Simulation summary

Calculations on BaYAuSe₃ [#63] with r2SCAN with spin–orbit coupling yield a thermoelectric power of the undoped crystal at 900 K of -39 μV K⁻¹.